- SnCoSb [F-43m, no. 216]: r²SCAN cell volume 237.0 Å³, number of atoms in the cell 12
- MnTl2SiS4 [I-42m, no. 121]: GGA-PBEsol cell volume (16 atoms) 362.6 Å³, volume per atom 22.66 Å³
- InAl2Se2S2 [Cm, no. 8]: PET-OMat-S (machine-learned potential) cell volume (Z = 2) 296.1 Å³
- CaSi2Se2 [P-3m1, no. 164]: r²SCAN+rVV10 cell volume 122.2 Å³, number of atoms in the cell 5
- In5Sn2 [C2/m]: r²SCAN cell volume 373.8 Å³, number of formula units Z 2
- Al3CsSb2Te2 [P42/mmc, no. 131]: HSE06+D3 cell volume 502.7 Å³, number of formula units Z 2
- monoclinic indium monoselenide [C2/m, no. 12]: PBE+D3(BJ) cell volume 205.9 Å³, number of formula units Z 4
- Ga3AlP2Sb2 [Pm, no. 6]: r²SCAN cell volume 194.8 Å³, number of formula units Z 1